compound  space group  system  functional  mean radial displacement of the defect's first coordination shell (positive outward) [Å]  displacement d<sub>max</sub> of the most displaced host atom [Å]
RuPt<sub>14</sub>Pd  P4/mmm  neutral ruthenium on the platinum site (site 2 of 5), 32-atom supercell  r2SCAN meta-GGA  -0.034  0.045